Simulation summary

Task: estimate the DFT-r2SCAN result for Ga4Ir3MgLa2 (P-4m2, No. 115).
Answer: volume 20 Å³ per atom

Task: estimate the DFT (LDA) result for the (010) surface of VCr (Cmmm) (4.1 Å film) (remark: doubtful: it includes the strain energy of another functional's geometry).
Answer: surface energy 3.4 J/m²